Cs₂Al(NO₃)₅ in P3₁21, no. 152 was studied in r2SCAN, where its average net Bader charge per Cs atom equals 0.95 e, its average net Bader charge per Al atom equals 2.60 e, its average net Bader charge per N atom equals 0.91 e and its average net Bader charge per O atom equals -0.60 e. Ni₂FeTi₃(PO₄)₆ in R3, no. 146 was studied in r²SCAN+U, where its average net Bader charge per Ni atom equals 1.47 e, its average net Bader charge per Fe atom equals 1.61 e, its average net Bader charge per Ti atom equals 2.48 e, its average net Bader charge per P atom equals 3.90 e and its average net Bader charge per O atom equals -1.47 e. Within r²SCAN+U, La₃YCu₂O₈ in P4mm, no. 99 is found to have an average net Bader charge per La atom of 2.10 e, an average net Bader charge per Y atom of 2.23 e, an average net Bader charge per Cu atom of 1.04 e and an average net Bader charge per O atom of -1.33 e. Within r2SCAN, Y₆Mg₅Au in Cmmm, no. 65 is found to have an average net Bader charge per Y atom of 1.16 e, an average net Bader charge per Mg atom of -0.84 e and an average net Bader charge per Au atom of -2.75 e.